r2SCAN predicts that ZnInON in Pca21 (at 300 K) has a frequency at 50% cumulative lattice thermal conductivity of 59 1/cm and a frequency at 90% cumulative lattice thermal conductivity of 151 1/cm.
r2SCAN gives K3Sc3SnS8 in R-3m, no. 166 (at a temperature of 300 K) a frequency at 50% cumulative lattice thermal conductivity of 49 1/cm and a frequency at 90% cumulative lattice thermal conductivity of 188 1/cm.